When Sb₆WO₁₂ (space group R3̄) is calculated with DFT-HSE06, the calculated bandgap energy is 3.58 eV. We ran DFT-HSE06 on Zn₂Ag₂Y (space group I4/mmm) (+2.4% biaxial strain in the (110) plane) and found that its atomic volume is 20.3 A^3/atom. We ran DD-r²SCANH with spin-orbit coupling on zircon-type lutetium orthovanadate (space group I4₁/amd) and found that its Eg^dir − Eg (DD-r2SCANH) is 0.00 eV. We ran DFT-r2SCAN on Ni2SnSb (space group P-6m2) and found that its L* value is 77, its redness (a*) is 1, its b* is 7 and its C* is 7. We ran r²SCAN+rVV10 with HSE06 band edges on Fm-3m NaCl(100) on I4/mmm Ca2ZnN2(001) and found that its valence band lineup (NaCl measured from Ca₂ZnN₂) is -4.75 eV and its conduction band lineup (NaCl measured from Ca₂ZnN₂) is 0.334 eV. We ran r²SCAN+rVV10 on BaMgF₄(010) with a MgF₂(110) overlayer and found that its work of separation W_sep is 0.59 J/m2, its minimum interfacial distance is 2.02 Å and its interface dipole Δ is 2.11 eV. We ran DFT-r2SCAN on PtNi₃Co (space group P2₁/m) (remark: metallic, and in good metals electrons carry most of the heat) and found that its Pugh's ductility index (B/G) is 3.55, its longitudinal sound velocity is 4.98 km/s, its shear sound velocity is 2.25 km/s, its average speed of sound is 2.54 km/s, its T_Debye is 333 K and its minimum lattice thermal conductivity is 1.0 W/(m·K). When LiNbO₃(112̄0) deposited on TiO₂(100) (P4₂/mnm) is calculated with r²SCAN+rVV10 with HSE06 band edges, the valence band lineup (LiNbO₃ measured from TiO₂) is -1.04 eV and the conduction band lineup (LiNbO₃ measured from TiO₂) is 0.62 eV. We ran DFT-r2SCAN on the (010) face of ScVO₈Se₂ (space group P2₁/c) (top layer O, then Sc) and found that its outward displacement of the outermost O atoms relative to the slab centre is -0.07 Å. We ran r²SCAN+U on ordered Mg₀.₅Zn₀.₅V₂O₅ (space group Amm2) (at 600 K) and found that its size of cubic forces relative to harmonic forces in per cent for classical thermal motion is 22, its four-phonon scattering as a percentage of all scattering of heat-carrying phonons is 34 and its wave-like tunneling share of κL in percent is 31. When uranium digermanide (space group Cmmm) is calculated with DFT-r2SCAN, the DOS at EF is 0.54 per eV per atom. When LaCO₃F (space group P6̄2m) (+1.2% shear strain between [0001] and [11-20]) is calculated with HISS+SOC, the calculated minimum direct band gap is 8.136 eV.